fluorite-type nickel disilicide (NiSi2), +3.6% biaxial strain in the (111) plane / PBEsol+DMFT / electronic specific-heat coefficient γ 2.385 mJ/(mol K²)
NbTaCN in No. 25, on the lattice of TaWCN / PBEsol+DMFT / electronic specific-heat coefficient γ 4.800 mJ/(mol K²)
AlTiMg$_{2}$ in No. 22 / PBEsol+DMFT / electronic specific-heat coefficient γ 17.144 mJ/(mol K²)
Co4N in Pm-3m, -1.5% biaxial strain in the (111) plane / PBEsol+DMFT / electronic specific-heat coefficient γ 131.05 mJ/(mol K²)
ZnNiRuHf in No. 47 / PBEsol+DMFT / electronic specific-heat coefficient γ 1.772 mJ/(mol K²)
Ni$_{4}$CoNb in No. 216 / PBEsol+DMFT / electronic specific-heat coefficient γ 127.50 mJ/(mol K²)
RuZr$_{3}$O (1 1 0) in No. 63, 9.4 Å film / PBEsol+DMFT / electronic specific-heat coefficient γ 11.075 mJ/(mol K²)
ε-tricobalt nitride (Co3N), -2.25% biaxial strain in the (11-20) plane, other dimensions held / PBEsol+DMFT / electronic specific-heat coefficient γ 37.624 mJ/(mol K²)
Sn$_{2}$AuNi in No. 164 / PBEsol+DMFT / electronic specific-heat coefficient γ 4.852 mJ/(mol K²)
CoMn3 in P4/nmm / PBEsol+DMFT / electronic specific-heat coefficient γ 22.036 mJ/(mol K²)
Al$_{3}$Ni$_{4}$Ta$_{2}$Ge$_{3}$ in No. 139 / PBEsol+DMFT / electronic specific-heat coefficient γ 9.25 mJ/(mol K²)
Mo3PtSeS3Te4 in R3m / PBEsol+DMFT / electronic specific-heat coefficient γ 6.98 mJ/(mol K²)